Within r2SCAN+rVV10, Cu3TaTe3S (R3m) (at 300 K) is found to have a lattice thermal conductivity (a) of 5.3 W/(m K), a lattice thermal conductivity (b) of 5.3 W/(m K) and a lattice thermal conductivity (c) of 5.1 W/(m K).